crystal  symmetry  method  result
L12 FePt3  Pm-3m  DFT (r2SCAN)  Fe-3d N(EF) per eV per Fe atom 0.43; Pt-5d N(EF) per eV per Pt atom 0.76
orthorhombic Mg3Pt5  Cmmm  DFT (r2SCAN)  Pt-5d N(EF) per eV per Pt atom 0.50
rhombohedral LiSn2SeS3  R-3m  DFT (r2SCAN)  Sn-5s N(EF) per eV per Sn atom 0.42; Sn-5p N(EF) per eV per Sn atom 0.020; Se-4p N(EF) per eV per Se atom 0.16; S-3p N(EF) per eV per S atom 0.42
orthorhombic silver tellurate (Ag2TeO4)  Fddd  DFT (r2SCAN)  Ag-4d N(EF) per eV per Ag atom 0.091; Te-5s N(EF) per eV per Te atom 0.001; Te-5p N(EF) per eV per Te atom 0.002; O-2p N(EF) per eV per O atom 0.028
orthorhombic Ti3V2B6  Cmmm  DFT (r2SCAN)  Ti-3d N(EF) per eV per Ti atom 0.59; V-3d N(EF) per eV per V atom 1.07; B-2p N(EF) per eV per B atom 0.062
HfTaPt4  C2/m  DFT (r2SCAN)  Hf-5d N(EF) per eV per Hf atom 0.30; Ta-5d N(EF) per eV per Ta atom 0.37; Pt-5d N(EF) per eV per Pt atom 0.11
NpIn3  Pm-3m  DFT (r2SCAN)  Np-6d N(EF) per eV per Np atom 0.51; Np-5f N(EF) per eV per Np atom 0.66; In-5s N(EF) per eV per In atom 0.083; In-5p N(EF) per eV per In atom 0.22
hexagonal LaZn2Al3  P6/mmm  DFT (r2SCAN)  La-5d N(EF) per eV per La atom 0.80; La-4f N(EF) per eV per La atom 0.17; Zn-3d N(EF) per eV per Zn atom 0.017; Al-3p N(EF) per eV per Al atom 0.32
monoclinic PdAu2Zn6  C2/m  DFT (r2SCAN)  Pd-4d N(EF) per eV per Pd atom 0.099; Au-5d N(EF) per eV per Au atom 0.040; Zn-3d N(EF) per eV per Zn atom 0.004
monoclinic La2Pt6P  C2/m  DFT (r2SCAN)  La-5d N(EF) per eV per La atom 0.23; La-4f N(EF) per eV per La atom 0.033; Pt-5d N(EF) per eV per Pt atom 0.22; P-3p N(EF) per eV per P atom 0.34
rhombohedral Ta2PtAl3  R-3m  DFT (r2SCAN)  Ta-5d N(EF) per eV per Ta atom 0.75; Pt-5d N(EF) per eV per Pt atom 0.25; Al-3p N(EF) per eV per Al atom 0.14
rhombohedral Ca2Ni3Ge  R-3m  DFT (r2SCAN)  Ca-3d N(EF) per eV per Ca atom 0.34; Ni-3d N(EF) per eV per Ni atom 0.50; Ge-4s N(EF) per eV per Ge atom 0.076; Ge-4p N(EF) per eV per Ge atom 0.31
rhombohedral Ce6TaO12  R-3  r2SCAN+U  Ce-5d N(EF) per eV per Ce atom 0.014; Ce-4f N(EF) per eV per Ce atom 2.91; Ta-5d N(EF) per eV per Ta atom 0.024; O-2p N(EF) per eV per O atom 0.017
tetragonal Zr5Si2Sb  I4/mcm  DFT (r2SCAN)  Zr-4d N(EF) per eV per Zr atom 1.10; Si-3p N(EF) per eV per Si atom 0.16; Sb-5s N(EF) per eV per Sb atom 0.012; Sb-5p N(EF) per eV per Sb atom 0.080
orthorhombic Ba2SnSbTe5  Cmc2_1  r2SCAN+rVV10  Ba-5d N(EF) per eV per Ba atom 0.081; Sn-5s N(EF) per eV per Sn atom 0.34; Sn-5p N(EF) per eV per Sn atom 0.093; Sb-5s N(EF) per eV per Sb atom 0.011; Sb-5p N(EF) per eV per Sb atom 0.43; Te-5s N(EF) per eV per Te atom 0.019
orthorhombic Mg6Zn5Sn  Immm  DFT (r2SCAN)  Zn-3d N(EF) per eV per Zn atom 0.005; Sn-5s N(EF) per eV per Sn atom 0.034; Sn-5p N(EF) per eV per Sn atom 0.39
monoclinic Sc3Zn2Al2  C2/m  DFT (r2SCAN)  Sc-3d N(EF) per eV per Sc atom 0.69; Zn-3d N(EF) per eV per Zn atom 0.010; Al-3p N(EF) per eV per Al atom 0.11
orthorhombic Sc4SbTe3  Cmmm  r2SCAN+rVV10  Sc-3d N(EF) per eV per Sc atom 1.07; Sb-5s N(EF) per eV per Sb atom 0.005; Sb-5p N(EF) per eV per Sb atom 0.056; Te-5s N(EF) per eV per Te atom 0.005; Te-5p N(EF) per eV per Te atom 0.063
rhombohedral SrCaIrGa  R3m  r2SCAN+rVV10  Sr-4d N(EF) per eV per Sr atom 0.56; Ca-3d N(EF) per eV per Ca atom 0.35; Ir-5d N(EF) per eV per Ir atom 0.43; Ga-4s N(EF) per eV per Ga atom 0.073; Ga-4p N(EF) per eV per Ga atom 0.56
MgMnAlS4  Imma  DFT (r2SCAN)  Mn-3d N(EF) per eV per Mn atom 0.47; Al-3p N(EF) per eV per Al atom 0.009; S-3p N(EF) per eV per S atom 0.24
LaPdSn2  P21/m  DFT (r2SCAN)  La-5d N(EF) per eV per La atom 0.53; La-4f N(EF) per eV per La atom 0.099; Pd-4d N(EF) per eV per Pd atom 0.21; Sn-5s N(EF) per eV per Sn atom 0.041; Sn-5p N(EF) per eV per Sn atom 0.29
tetragonal ScZr12Zn3  P4/mmm  DFT (r2SCAN)  Sc-3d N(EF) per eV per Sc atom 0.81; Zr-4d N(EF) per eV per Zr atom 0.99; Zn-3d N(EF) per eV per Zn atom 0.013
tetragonal MgSc4S5  I4/m  DFT (r2SCAN)  Sc-3d N(EF) per eV per Sc atom 0.95; S-3p N(EF) per eV per S atom 0.059
cubic Ba4Pt3  I-43d  DFT (r2SCAN)  Ba-5d N(EF) per eV per Ba atom 0.53; Pt-5d N(EF) per eV per Pt atom 0.071